Computed values

When a H_i center in Ba2MgAs2 (space group Cmc2_1, #36) (under the most favorable growth conditions for the defect) is calculated with r2SCAN+rVV10 with HSE06 band edges, the formation energy (charge +1, Fermi level at VBM) is 0.45 eV and the formation energy (charge -1, Fermi level at VBM) is 1.89 eV.